DFT results

strontium gold phosphide (SrAu4P2) [R-3m] by PET-OMat-S (machine-learned potential) => conventional cell volume (hexagonal axes) 426.1 Å³, number of atoms in the cell 21
B2 GaRu by DFT (PBE) => unit cell volume (2 atoms) 27.75 Å³, volume per atom 13.88 Å³